Calculated properties

Tm3Cu4Sn4 (C2/m) / r2SCAN / electrons per atom (filled shells, Tm 5d): 2.2 / band centre from the Fermi level (filled shells, Tm 5d): -2.56 eV / electrons per atom (filled shells, Cu 3d): 9.7 / band centre from the Fermi level (filled shells, Cu 3d): -3.30 eV / electrons per atom (filled shells, Sn 5s): 1.4 / band centre from the Fermi level (filled shells, Sn 5s): -8.02 eV
monoclinic Na$_{3}$Sr$_{2}$RuO$_{6}$ (C2/m) / r2SCAN / electrons per atom (filled shells, Ru 4d): 5.6 / band centre from the valence band top (filled shells, Ru 4d): -3.81 eV / electrons per atom (filled shells, O 2p): 5.1 / band centre from the valence band top (filled shells, O 2p): -2.08 eV
orthorhombic BaLaON (Pmc2$_{1}$) / r2SCAN / electrons per atom (filled shells, O 2p): 5.0 / band centre from the valence band top (filled shells, O 2p): -2.66 eV / electrons per atom (filled shells, N 2p): 4.2 / band centre from the valence band top (filled shells, N 2p): -0.94 eV
orthorhombic CaCoGa$_{3}$ (Pnma) / r2SCAN / electrons per atom (filled shells, Co 3d): 8.0 / band centre from the Fermi level (filled shells, Co 3d): -1.71 eV / electrons per atom (filled shells, Ga 4s): 1.2 / band centre from the Fermi level (filled shells, Ga 4s): -6.24 eV / electrons per atom (filled shells, Ga 4p): 2.3 / band centre from the Fermi level (filled shells, Ga 4p): -3.14 eV
orthorhombic RbFeF$_{3}$ (Cmmm) / r2SCAN+U / electrons per atom (filled shells, Rb 4p): 6.0 / band centre from the valence band top (filled shells, Rb 4p): -10.15 eV / electrons per atom (filled shells, Fe 3d): 6.1 / band centre from the valence band top (filled shells, Fe 3d): -3.36 eV / electrons per atom (filled shells, F 2p): 5.8 / band centre from the valence band top (filled shells, F 2p): -4.89 eV
tetragonal Ba$_{2}$In$_{3}$Ga$_{4}$Al (P$\bar{4}$m2) / r2SCAN / electrons per atom (filled shells, Ba 5p): 5.9 / band centre from the Fermi level (filled shells, Ba 5p): -13.99 eV / electrons per atom (filled shells, In 5s): 1.1 / band centre from the Fermi level (filled shells, In 5s): -6.02 eV / electrons per atom (filled shells, In 5p): 2.2 / band centre from the Fermi level (filled shells, In 5p): -3.27 eV
tetragonal TaNb$_{4}$V (P4/mmm) / r2SCAN / electrons per atom (filled shells, Ta 5d): 3.9 / band centre from the Fermi level (filled shells, Ta 5d): -1.70 eV / electrons per atom (filled shells, Nb 4d): 4.3 / band centre from the Fermi level (filled shells, Nb 4d): -1.77 eV / electrons per atom (filled shells, V 3d): 3.8 / band centre from the Fermi level (filled shells, V 3d): -1.57 eV
orthorhombic VRh$_{5}$Ga$_{4}$ (Cmmm) / r2SCAN / electrons per atom (filled shells, V 3d): 3.7 / band centre from the Fermi level (filled shells, V 3d): -2.16 eV / electrons per atom (filled shells, Rh 4d): 8.4 / band centre from the Fermi level (filled shells, Rh 4d): -3.15 eV / electrons per atom (filled shells, Ga 4s): 1.0 / band centre from the Fermi level (filled shells, Ga 4s): -8.20 eV